Simulation summary

r2SCAN meta-GGA run on La₄O₄Se₃ (Amm2, orthorhombic) finished: volume of the unit cell (22 atoms) = 465.5 Å³, volume per atom = 21.16 Å³
DFT (PBEsol) run on vacancy-ordered double perovskite Cs₂TeI₆ finished: volume of the unit cell (36 atoms) = 1565 Å³
r2SCAN meta-GGA run on AgZn₂Al (R-3m, rhombohedral) finished: volume of the unit cell (hexagonal axes) = 185.9 Å³, number of formula units Z = 3
BEEF-vdW run on BAl₃P₂Sb₂ (Cm, monoclinic) finished: volume of the unit cell (Z = 2) = 360.8 Å³
MS-B86bl run on Zn₂Al₇ (P-31m, trigonal) finished: volume of the unit cell = 145.2 Å³, number of atoms in the cell = 9
r2SCAN+rVV10 run on Fr₄TlIBr₄ (Cm, monoclinic) finished: volume of the unit cell = 805.0 Å³, number of formula units Z = 2, volume per atom = 40.25 Å³
PET-OMat-S (machine-learned potential) run on PdAu₂In₃ (R3m, rhombohedral) finished: volume of the unit cell (hexagonal axes, 18 atoms) = 417.0 Å³
r2SCAN+rVV10 run on AcIrSe₃ (Pnma, orthorhombic) finished: volume of the unit cell (Z = 4) = 466.8 Å³
MACE-MPA-0 (machine-learned potential) run on Cs₂TaNbO₆ (Fm-3m, cubic) finished: volume of the unit cell (40 atoms) = 577.6 Å³
r2SCAN+rVV10 run on AgCu₂SbTe₄ (I-42m, tetragonal) finished: volume of the unit cell (Z = 2) = 464.3 Å³, volume per atom = 29.02 Å³
r2SCAN+U run on LiCdWF₈ (I-4, tetragonal) finished: volume of the unit cell (Z = 2) = 262.7 Å³
DFT-LDA run on GdNi (Cmcm, orthorhombic) finished: volume of the unit cell (Z = 4) = 149.3 Å³
r2SCAN+rVV10 run on Rb₂TeI₂Cl₄ (P-1, triclinic) finished: volume of the unit cell = 309.5 Å³, number of formula units Z = 1, volume per atom = 34.39 Å³
PET-OMat-S (machine-learned potential) run on Pb₂SeTe (R-3m, rhombohedral) finished: volume of the unit cell (hexagonal axes) = 391.5 Å³, number of formula units Z = 3
vdW-DF3-opt2 run on ZrNb₂MoS₈ (P3m1, trigonal) finished: volume of the unit cell = 235.3 Å³, number of atoms in the cell = 12, volume per atom = 19.61 Å³
r2SCAN meta-GGA run on TlNbSe₂ (P-6m2, hexagonal) finished: volume of the unit cell = 92.44 Å³, number of atoms in the cell = 4, volume per atom = 23.11 Å³
SevenNet-0 (machine-learned potential) run on IrRu₇ (Fm-3m, cubic) finished: volume of the unit cell = 448.5 Å³, number of atoms in the cell = 32
DFT (PBEsol) run on PbTiTeO6 (P-6c2) finished: volume of the unit cell (18 atoms) = 252.7 Å³, volume per atom = 14.04 Å³
r2SCAN meta-GGA run on Th₂Hg (I4/mcm, tetragonal) finished: volume of the unit cell = 355.4 Å³, number of atoms in the cell = 12
HSE06 hybrid DFT run on LaPt₂SbAs (P4/nmm, tetragonal) finished: volume of the unit cell (10 atoms) = 211.1 Å³
r2SCAN meta-GGA run on LaCuOSe (P4/nmm, tetragonal) finished: volume of the unit cell = 144.9 Å³, number of formula units Z = 2
r2SCAN meta-GGA run on RbCdZrF₇ (Cmcm, orthorhombic) finished: volume of the unit cell (Z = 4) = 645.2 Å³
DFT (PBE) run on GaBAs₂ (R3m, rhombohedral) finished: volume of the unit cell (hexagonal axes, Z = 3) = 225.8 Å³
DFT (PBE) run on Co₄Al₃Fe (Im-3m, cubic) finished: volume of the unit cell (16 atoms) = 185.1 Å³, volume per atom = 11.57 Å³